Computed values

* a-TaLaOx (Ta:La = 89:11): r²SCAN+rVV10 (remark: a learned potential made the glass) mean Born charge of La 4.62 e, mean Born charge of O -2.44 e, mean Born charge of Ta 5.99 e
* a-Si-La-O-N (cation ratio Si:La = 94:6, N/(N+O) = 0.35): r²SCAN+rVV10 (remark: a learned potential made the glass) mean Born charge of La 3.84 e, mean Born charge of N -2.11 e, mean Born charge of O -1.81 e, mean Born charge of Si 3.19 e
* a-Ge–Si–Te–Se (27 at.% Ge, 24 at.% Si, 23 at.% Te and 26 at.% Se): r²SCAN+rVV10 (remark: a learned potential made the glass) mean Born charge of Ge 1.18 e, mean Born charge of Se -1.64 e, mean Born charge of Si 1.53 e, mean Born charge of Te -1.13 e
* amorphous Sn52Ga28In20 oxide: r²SCAN+rVV10 (remark: a learned potential made the glass) mean Born charge of Ga 3.08 e, mean Born charge of In 3.37 e, mean Born charge of O -2.07 e, mean Born charge of Sn 4.07 e
* a-AlBaOx (Al:Ba = 53:47): r²SCAN+rVV10 (remark: a learned potential made the glass) mean Born charge of Al 2.48 e, mean Born charge of Ba 2.60 e, mean Born charge of O -2.00 e
* amorphous Hf80Al11Zr9 oxynitride with 19% N: r²SCAN+rVV10 (remark: a learned potential made the glass) mean Born charge of Al 3.04 e, mean Born charge of Hf 4.89 e, mean Born charge of N -3.10 e, mean Born charge of O -2.53 e, mean Born charge of Zr 5.04 e
* a-GeTaOx (Ge:Ta = 55:45): r²SCAN+rVV10 (remark: a learned potential made the glass) mean Born charge of Ge 3.81 e, mean Born charge of O -2.11 e, mean Born charge of Ta 5.78 e
* amorphous In63Ga27Zn10 oxide: r²SCAN+rVV10 (remark: a learned potential made the glass) mean Born charge of Ga 2.93 e, mean Born charge of In 3.26 e, mean Born charge of O -2.10 e, mean Born charge of Zn 2.15 e